Zr₃Ti₂Sn₃ (P6₃/mcm, No. 193) by r2SCAN meta-GGA => resistivity times mean free path along worst axis 36.7 ×10⁻¹⁶ Ω m²
Ti₄TaNi₅Sn₅ (R3m, No. 160) by r2SCAN meta-GGA => resistivity times mean free path along worst axis 79.3 ×10⁻¹⁶ Ω m²
Hf4V3Mn5 (Amm2) by r2SCAN meta-GGA => resistivity times mean free path along worst axis 32.2 ×10⁻¹⁶ Ω m², spin polarisation of current -2 %
Zr₂PtGa₈ (P4/mmm, No. 123) by r2SCAN meta-GGA => resistivity times mean free path along worst axis 30.7 ×10⁻¹⁶ Ω m²
HfTaSi2As2 (P4mm) by r2SCAN meta-GGA => resistivity times mean free path along worst axis 66.7 ×10⁻¹⁶ Ω m²
Sr₃La (P6₃/mmc, No. 194) by r2SCAN meta-GGA => resistivity times mean free path along worst axis 69.5 ×10⁻¹⁶ Ω m², spin polarisation of current -17 %
Zn2Ga5Al2 (Ima2) by r2SCAN meta-GGA => resistivity times mean free path along worst axis 14.9 ×10⁻¹⁶ Ω m²
hexagonal zirconium monoxide by r2SCAN meta-GGA => resistivity times mean free path along worst axis 351 ×10⁻¹⁶ Ω m²